Q: What does r2SCAN+rVV10 give for a neutral vacancy on the oxygen sublattice (V<sub>O</sub>) (3-fold site) in orthorhombic lithium manganese phosphate (LiMnPO<sub>4</sub>) (#63) (28-atom cell, from the pure elements) (remark: not the ground state)?
A: The formation enthalpy is 5.02 eV.

Task: estimate the r2SCAN meta-GGA result for a neutral vacancy on the holmium sublattice (V<sub>Ho</sub>) in monoclinic Ho<sub>5</sub>S<sub>7</sub> (#12) (site 4i at 0.11 0 0.42, Ho-rich).
Answer: formation enthalpy 2.91 eV